Simulation summary

1. cubic BN(100)/orthorhombic Sr3Sn2O7(100) stack: r2SCAN+rVV10 separation work 1.71 J/m2, shortest interatomic distance across the interface 1.42 Å, interface dipole potential 3.25 eV